First-principles data

1. wurtzite InAs in P63mc: PET-OMAD-S (machine-learned potential) polycrystalline shear modulus in the Voigt-Reuss-Hill approximation 24.31 GPa, VRH Young's modulus 63.15 GPa, C11 86.50 GPa, C12 39.99 GPa, C13 29.89 GPa, C33 98.68 GPa; vs measured: InAs (F-43m): shear modulus 28 GPa, Young's modulus 74 GPa